| Formula | Symmetry | Theory | Result |
|---|---|---|---|
| triclinic AlScZnSe3Te | P1 | r2SCAN meta-GGA | cell volume V (7 atoms) 194.5 Å³ |
| In2AsP | P-4m2 | DFT-LDA | volume of the conventional unit cell 82.15 Å³; number of formula units Z 1 |